DFT results

SrRhIrGa2 (space group P4/nmm) / r2SCAN meta-GGA / bulk modulus: 116 GPa
monoclinic SrLaVO<sub>5</sub> (space group P2<sub>1</sub>/c) / r2SCAN meta-GGA / bulk modulus: 77 GPa
trigonal FeCo<sub>9</sub>Ni<sub>2</sub> (space group P3m1) / PET-OMat-S (machine-learned potential) / bulk modulus: 154 GPa
orthorhombic SrPtIn (space group Pnma) / r2SCAN+rVV10 / bulk modulus: 74 GPa